{"compound": "hexagonal MgCo₃B₂", "space_group": "P6₄22, No. 181", "method": "r2SCAN meta-GGA", "bulk elastic modulus [GPa]": 198}
{"compound": "triclinic C₁₈H₂₄K₂O₈S₂", "space_group": "P1̄, No. 2", "method": "r²SCAN+rVV10", "bulk elastic modulus [GPa]": 17}
{"compound": "tetragonal Pt₆GaSb", "space_group": "P4/mmm, No. 123", "method": "r2SCAN meta-GGA", "bulk elastic modulus [GPa]": 224}
{"compound": "Sr2HfZrAs4", "space_group": "P2/m", "method": "r2SCAN meta-GGA", "bulk elastic modulus [GPa]": 74}
{"compound": "PbCdF4", "space_group": "P4/mmm", "method": "DFT (PBEsol)", "bulk elastic modulus [GPa]": 92}
{"compound": "CoTa2S6", "space_group": "C2/m", "method": "r²SCAN+rVV10", "bulk elastic modulus [GPa]": 47}
{"compound": "hexagonal V₃AlC₂", "space_group": "P6₃/mmc, No. 194", "method": "PET-MAD-S 1.6 (machine-learned potential)", "bulk elastic modulus [GPa]": 180}
{"compound": "V3AsN", "space_group": "Cmcm", "method": "DFT (PBEsol)", "bulk elastic modulus [GPa]": 216}
{"compound": "tetragonal Fe₂CoPd₉", "space_group": "P4/mmm, No. 123", "method": "r2SCAN meta-GGA", "bulk elastic modulus [GPa]": 184}
{"compound": "Ni7Ge4", "space_group": "P-6m2", "method": "r2SCAN meta-GGA", "bulk elastic modulus [GPa]": 181}
{"compound": "TeSeO4", "space_group": "Pmc21", "method": "r²SCAN+rVV10", "bulk elastic modulus [GPa]": 38}
{"compound": "cubic AlAg₃", "space_group": "Pm3̄m, No. 221", "method": "DFT (PBEsol)", "bulk elastic modulus [GPa]": 119}
{"compound": "trigonal HfNbSe₄", "space_group": "P3̄m1, No. 164", "method": "r²SCAN+rVV10", "bulk elastic modulus [GPa]": 39}
{"compound": "rhombohedral CsRbPdH₂", "space_group": "R3m, No. 160", "method": "DFT (PBEsol)", "bulk elastic modulus [GPa]": 13}
{"compound": "tetragonal SrFeF₄", "space_group": "I4/mcm, No. 140", "method": "r²SCAN+U", "bulk elastic modulus [GPa]": 69}
{"compound": "trigonal SrMn₂O₆", "space_group": "P3̄1m, No. 162", "method": "r²SCAN+U", "bulk elastic modulus [GPa]": 104}